Simulation summary

[r2SCAN meta-GGA] Mn₃GeN in I4/mcm, no. 140: mean atoms-in-molecules (AIM) basin volume for Mn = 10.9 Å³, mean atoms-in-molecules (AIM) basin volume for Ge = 19.9 Å³, mean atoms-in-molecules (AIM) basin volume for N = 10.0 Å³
[r2SCAN+rVV10] C₁₁H₂₁AuCl₄N₂ in Cmc2₁, no. 36: mean atoms-in-molecules (AIM) basin volume for N = 10.5 Å³, mean atoms-in-molecules (AIM) basin volume for H = 6.7 Å³, mean atoms-in-molecules (AIM) basin volume for Au = 22.1 Å³, mean atoms-in-molecules (AIM) basin volume for C = 8.9 Å³, mean atoms-in-molecules (AIM) basin volume for Cl = 30.5 Å³